Calculated properties

With SOGGA, we obtain for SnInNiPd in P4mm (-2.4% uniaxial deformation along [001]) a density of states N(E) averaged over approximately E_F ± 0.2 eV of 0.367 states/eV per atom, a mean carrier speed at the Fermi energy of 6.649 10⁵ m/s, an energy difference ΔE with respect to the unstrained lattice of 5.547 meV per atom and a uniaxial stress σ (positive in tension) of -4.276 GPa.

With HSE06 hybrid DFT, we obtain for HfBiSrKO₆ in F-43m an atomic volume of 14.1 Å³/atom.

Calculations on Mg3InV16O36 in P1 with HSE06 hybrid DFT yield a crystallographic density D_x of 3.99 g/cc and an energy above the lowest-energy combination of other phases of 51 meV per atom.

With r2SCAN+rVV10, we obtain for YCe₂Cs₃S₆ in C2/m a formation energy per atom of -2.14 eV atom⁻¹.